Calculated properties

## KH3Se2O6 in Pbcn
DFT-LDA results
cell volume V: 561.6 Å³
number of atoms in the cell: 48

## Cs2UBr4F2 in C2/m
r2SCAN+U results
cell volume V: 617.0 Å³
number of atoms in the cell: 18

## Zn2Rh3O8 in R-3m
DFT (r2SCAN) results
cell volume V (hexagonal axes, 39 atoms): 442.3 Å³
volume per atom: 11.34 Å³

## PbMg3S4 in R3m
DFT (r2SCAN) results
cell volume V (hexagonal axes, Z = 3): 604.9 Å³

## Sc5Se6 in C2/m
DFT (r2SCAN) results
cell volume V: 481.4 Å³
number of atoms in the cell: 22

## PbSn4Se5 in I4/mmm
DFT (PBEsol) results
cell volume V (Z = 2): 535.6 Å³

## Mo3CoB3 in Cmcm
DFT (r2SCAN) results
cell volume V: 285.0 Å³
number of atoms in the cell: 28

## MgZnSi2P4 in I-4
LAK results
cell volume V: 324.0 Å³
number of atoms in the cell: 16

## TiCuAl2 in R3m
PET-OMat-S (machine-learned potential) results
cell volume V (hexagonal axes): 183.7 Å³
number of atoms in the cell: 12

## NaAgGa2Te4 in I-42m
DFT-LDA results
cell volume V (Z = 2): 496.7 Å³

## Ca5SeS3Te in Cm
DFT (PBEsol) results
cell volume V: 494.2 Å³
number of formula units Z: 2

## NaIr2B2 in Fddd
DFT (r2SCAN) results
cell volume V (40 atoms): 570.4 Å³